Computed values

C14H28CdN2O12S2 (P-1) was studied in r²SCAN+rVV10, where its EFG tensor eigenvalue Vzz for S equals 1.51 ×10²¹ V/m², its η of the EFG at S equals 0.94, its absolute value of eQV_zz/h at the sulfur nucleus equals 2.54 MHz and its S NQR frequency ν_NQR (highest line) equals 1.44 MHz.
Zn2GeSe4 (I-42m) was studied in DFT-r2SCAN, where its EFG tensor eigenvalue Vzz for Zn equals 0.47 ×10²¹ V/m², its η of the EFG at Zn equals 0.00, its absolute value of eQV_zz/h at the zinc nucleus equals 1.38 MHz, its Zn NQR frequency ν_NQR (highest line) equals 0.414 MHz, its EFG tensor eigenvalue Vzz for Ge equals 0.24 ×10²¹ V/m² and its η of the EFG at Ge equals 0.00.
Within r²SCAN+U, ZnNiF5 (C2/c) is found to have an EFG tensor eigenvalue Vzz for Zn of 4.34 ×10²¹ V/m², a η of the EFG at Zn of 0.03, an absolute value of eQV_zz/h at the zinc nucleus of 12.8 MHz, a Zn NQR frequency ν_NQR (highest line) of 3.84 MHz, an EFG tensor eigenvalue Vzz for Ni of -9.52 ×10²¹ V/m² and a η of the EFG at Ni of 0.15.
Ca6Sn2O (P-3m1) was studied in DFT-r2SCAN, where its EFG tensor eigenvalue Vzz for O equals -0.96 ×10²¹ V/m², its η of the EFG at O equals 0.00, its absolute value of eQV_zz/h at the oxygen nucleus equals 0.593 MHz and its O NQR frequency ν_NQR (highest line) equals 0.178 MHz.
La2AgGa (P4/mmm) was studied in DFT-r2SCAN, where its EFG tensor eigenvalue Vzz for Ga equals -5.15 ×10²¹ V/m², its η of the EFG at Ga equals 0.00, its absolute value of eQV_zz/h at the gallium nucleus equals 21.3 MHz and its Ga NQR frequency ν_NQR (highest line) equals 10.6 MHz.
Within DFT-r2SCAN, Ag4Sb (I4/m) is found to have an EFG tensor eigenvalue Vzz for Ag of 1.11 ×10²¹ V/m², a η of the EFG at Ag of 0.42, an EFG tensor eigenvalue Vzz for Sb of -3.59 ×10²¹ V/m², a η of the EFG at Sb of 0.00, an absolute value of eQV_zz/h at the antimony nucleus of 47.1 MHz and a Sb NQR frequency ν_NQR (highest line) of 14.1 MHz.
Within r²SCAN+rVV10, Cs2PoO3 (P-3) is found to have an EFG tensor eigenvalue Vzz for Po of -63.4 ×10²¹ V/m², a η of the EFG at Po of 0.00, an EFG tensor eigenvalue Vzz for O of 11.3 ×10²¹ V/m², a η of the EFG at O of 0.11, an absolute value of eQV_zz/h at the oxygen nucleus of 6.97 MHz and an O NQR frequency ν_NQR (highest line) of 2.09 MHz.
Within DFT-r2SCAN, Nb2RhIr3 (Cmmm) is found to have an EFG tensor eigenvalue Vzz for Nb of 1.64 ×10²¹ V/m², an absolute value of eQV_zz/h at the niobium nucleus of 12.7 MHz, a Nb NQR frequency ν_NQR (highest line) of 2.11 MHz and an EFG tensor eigenvalue Vzz for Rh of 1.27 ×10²¹ V/m².
TlSb4F13 (I-4) was studied in DFT-r2SCAN, where its EFG tensor eigenvalue Vzz for Tl equals -9.39 ×10²¹ V/m², its η of the EFG at Tl equals 0.00, its EFG tensor eigenvalue Vzz for Sb equals -37.0 ×10²¹ V/m², its η of the EFG at Sb equals 0.12, its absolute value of eQV_zz/h at the antimony nucleus equals 486 MHz and its Sb NQR frequency ν_NQR (highest line) equals 145 MHz.
NiP2O6 (nickel metaphosphate) (C2/c) was studied in r²SCAN+U, where its EFG tensor eigenvalue Vzz for Ni equals -0.53 ×10²¹ V/m², its η of the EFG at Ni equals 0.46, its absolute value of eQV_zz/h at the nickel nucleus equals 2.07 MHz, its Ni NQR frequency ν_NQR (highest line) equals 1.07 MHz, its EFG tensor eigenvalue Vzz for P equals -7.52 ×10²¹ V/m² and its η of the EFG at P equals 0.28.
Within DFT-r2SCAN, Hf2ZrNi4Ge4 (Immm) is found to have an EFG tensor eigenvalue Vzz for Hf of -9.54 ×10²¹ V/m², a η of the EFG at Hf of 0.66, an absolute value of eQV_zz/h at the hafnium nucleus of 778 MHz, a Hf NQR frequency ν_NQR (highest line) of 159 MHz, an EFG tensor eigenvalue Vzz for Zr of -1.48 ×10²¹ V/m² and a η of the EFG at Zr of 0.20.
Within DFT-r2SCAN, LiEuGdS3 (C2/m) is found to have an EFG tensor eigenvalue Vzz for Li of -0.12 ×10²¹ V/m², a η of the EFG at Li of 0.40, an absolute value of eQV_zz/h at the lithium nucleus of 0.116 MHz, a Li NQR frequency ν_NQR (highest line) of 0.060 MHz, an EFG tensor eigenvalue Vzz for Eu of 5.52 ×10²¹ V/m² and a η of the EFG at Eu of 0.43.
Mg2PdAl3 (R-3m) was studied in DFT-r2SCAN, where its EFG tensor eigenvalue Vzz for Mg equals -0.49 ×10²¹ V/m², its η of the EFG at Mg equals 0.00, its absolute value of eQV_zz/h at the magnesium nucleus equals 2.35 MHz, its Mg NQR frequency ν_NQR (highest line) equals 0.706 MHz, its EFG tensor eigenvalue Vzz for Al equals -1.23 ×10²¹ V/m² and its η of the EFG at Al equals 0.86.
Within r²SCAN+rVV10, KPuTe4 (P4/nbm) is found to have an EFG tensor eigenvalue Vzz for K of -0.39 ×10²¹ V/m², a η of the EFG at K of 0.02, an absolute value of eQV_zz/h at the potassium nucleus of 0.564 MHz, a K NQR frequency ν_NQR (highest line) of 0.282 MHz, an EFG tensor eigenvalue Vzz for Te of 70.6 ×10²¹ V/m² and a η of the EFG at Te of 0.25.
Cs2NiCrSe4 (C2/c) was studied in r²SCAN+rVV10, where its EFG tensor eigenvalue Vzz for Cs equals 5.75 ×10²¹ V/m², its η of the EFG at Cs equals 0.57, its absolute value of eQV_zz/h at the cesium nucleus equals 0.477 MHz, its Cs NQR frequency ν_NQR (highest line) equals 0.099 MHz, its EFG tensor eigenvalue Vzz for Ni equals -9.63 ×10²¹ V/m² and its η of the EFG at Ni equals 0.03.
ZnGa4Sn (C2/m) was studied in DFT-r2SCAN, where its EFG tensor eigenvalue Vzz for Zn equals -2.36 ×10²¹ V/m², its η of the EFG at Zn equals 0.79, its absolute value of eQV_zz/h at the zinc nucleus equals 6.98 MHz, its Zn NQR frequency ν_NQR (highest line) equals 1.91 MHz, its EFG tensor eigenvalue Vzz for Sn equals 3.12 ×10²¹ V/m² and its η of the EFG at Sn equals 0.30.
Within r²SCAN+U, BaMgVF6 (P-31c) is found to have an EFG tensor eigenvalue Vzz for Ba of -8.01 ×10²¹ V/m², a η of the EFG at Ba of 0.00, an absolute value of eQV_zz/h at the barium nucleus of 45.7 MHz, a Ba NQR frequency ν_NQR (highest line) of 22.9 MHz, an EFG tensor eigenvalue Vzz for Mg of 0.20 ×10²¹ V/m² and a η of the EFG at Mg of 0.00.
Ca3Ge(SO4)2(OH)6·3H2O (P63/mmc) was studied in DFT-r2SCAN, where its EFG tensor eigenvalue Vzz for Ca equals -2.41 ×10²¹ V/m², its η of the EFG at Ca equals 0.41, its absolute value of eQV_zz/h at the calcium nucleus equals 2.37 MHz, its Ca NQR frequency ν_NQR (highest line) equals 0.500 MHz, its EFG tensor eigenvalue Vzz for Ge equals 0.29 ×10²¹ V/m² and its η of the EFG at Ge equals 0.00.
Sc2NbRh5 (Pbam) was studied in DFT-r2SCAN, where its EFG tensor eigenvalue Vzz for Sc equals 0.52 ×10²¹ V/m², its η of the EFG at Sc equals 0.06, its absolute value of eQV_zz/h at the scandium nucleus equals 2.75 MHz, its Sc NQR frequency ν_NQR (highest line) equals 0.590 MHz, its EFG tensor eigenvalue Vzz for Nb equals -3.45 ×10²¹ V/m² and its η of the EFG at Nb equals 0.86.
Within DFT-r2SCAN, Fe4Ni5Rh4 (I4/m) is found to have an EFG tensor eigenvalue Vzz for Fe of -2.65 ×10²¹ V/m², a η of the EFG at Fe of 0.23, an EFG tensor eigenvalue Vzz for Rh of 1.24 ×10²¹ V/m² and a η of the EFG at Rh of 0.23.
ZrSeCl (Pmmn) was studied in r²SCAN+rVV10, where its EFG tensor eigenvalue Vzz for Zr equals 1.12 ×10²¹ V/m², its η of the EFG at Zr equals 0.27, its absolute value of eQV_zz/h at the zirconium nucleus equals 4.75 MHz, its Zr NQR frequency ν_NQR (highest line) equals 1.40 MHz, its EFG tensor eigenvalue Vzz for Se equals -0.62 ×10²¹ V/m² and its η of the EFG at Se equals 0.86.
Ti2W (I4/mmm) was studied in DFT-r2SCAN, where its EFG tensor eigenvalue Vzz for Ti equals -0.41 ×10²¹ V/m², its η of the EFG at Ti equals 0.00, its absolute value of eQV_zz/h at the titanium nucleus equals 2.42 MHz, its Ti NQR frequency ν_NQR (highest line) equals 0.520 MHz, its EFG tensor eigenvalue Vzz for W equals 12.7 ×10²¹ V/m² and its η of the EFG at W equals 0.00.
Within DFT-r2SCAN, BaLaAu2 (Pmn21) is found to have an EFG tensor eigenvalue Vzz for Ba of -7.34 ×10²¹ V/m², a η of the EFG at Ba of 0.82, an absolute value of eQV_zz/h at the barium nucleus of 41.9 MHz, a Ba NQR frequency ν_NQR (highest line) of 23.2 MHz and an EFG tensor eigenvalue Vzz for La of 9.36 ×10²¹ V/m².
K3Lu2As3 (P21/m) was studied in r²SCAN+rVV10, where its EFG tensor eigenvalue Vzz for Lu equals -23.2 ×10²¹ V/m², its η of the EFG at Lu equals 0.86, its absolute value of eQV_zz/h at the lutetium nucleus equals 1954 MHz and its Lu NQR frequency ν_NQR (highest line) equals 385 MHz.
CsNaZnTe2 (C2/c) was studied in r²SCAN+rVV10, where its EFG tensor eigenvalue Vzz for Te equals -18.8 ×10²¹ V/m² and its η of the EFG at Te equals 0.60.
CsPbAsS4 (P21) was studied in r²SCAN+rVV10, where its EFG tensor eigenvalue Vzz for Cs equals 5.56 ×10²¹ V/m², its η of the EFG at Cs equals 0.77, its absolute value of eQV_zz/h at the cesium nucleus equals 0.461 MHz, its Cs NQR frequency ν_NQR (highest line) equals 0.093 MHz, its EFG tensor eigenvalue Vzz for Pb equals 9.67 ×10²¹ V/m² and its η of the EFG at Pb equals 0.38.
Rb3Ta2BS11 (Cc) was studied in r²SCAN+rVV10, where its EFG tensor eigenvalue Vzz for B equals 2.24 ×10²¹ V/m², its η of the EFG at B equals 0.27, its absolute value of eQV_zz/h at the boron nucleus equals 2.20 MHz and its B NQR frequency ν_NQR (highest line) equals 1.11 MHz.
Nb2WB2 (P4/mbm) was studied in DFT-r2SCAN, where its EFG tensor eigenvalue Vzz for B equals 0.15 ×10²¹ V/m², its η of the EFG at B equals 0.98, its absolute value of eQV_zz/h at the boron nucleus equals 0.143 MHz and its B NQR frequency ν_NQR (highest line) equals 0.082 MHz.
V4CoRu5 (P4/mmm) was studied in DFT-r2SCAN, where its EFG tensor eigenvalue Vzz for Co equals -0.48 ×10²¹ V/m², its η of the EFG at Co equals 0.00, its absolute value of eQV_zz/h at the cobalt nucleus equals 4.90 MHz and its Co NQR frequency ν_NQR (highest line) equals 1.05 MHz.
Within DFT-r2SCAN, AgSeF6 (P312) is found to have an EFG tensor eigenvalue Vzz for Ag of -2.81 ×10²¹ V/m², a η of the EFG at Ag of 0.00, an EFG tensor eigenvalue Vzz for Se of 0.16 ×10²¹ V/m², a η of the EFG at Se of 0.00, an EFG tensor eigenvalue Vzz for F of 20.7 ×10²¹ V/m² and a η of the EFG at F of 0.10.
Within r²SCAN+rVV10, C15H13IN2OS (P-1) is found to have an EFG tensor eigenvalue Vzz for O of -14.9 ×10²¹ V/m², a η of the EFG at O of 0.17, an absolute value of eQV_zz/h at the oxygen nucleus of 9.24 MHz, an O NQR frequency ν_NQR (highest line) of 2.76 MHz, an EFG tensor eigenvalue Vzz for S of 20.1 ×10²¹ V/m² and a η of the EFG at S of 0.95.
Within DFT-r2SCAN, KPt4Ge4 (I422) is found to have an EFG tensor eigenvalue Vzz for K of 2.57 ×10²¹ V/m², a η of the EFG at K of 0.00, an absolute value of eQV_zz/h at the potassium nucleus of 3.74 MHz, a K NQR frequency ν_NQR (highest line) of 1.87 MHz, an EFG tensor eigenvalue Vzz for Ge of 6.05 ×10²¹ V/m² and a η of the EFG at Ge of 0.48.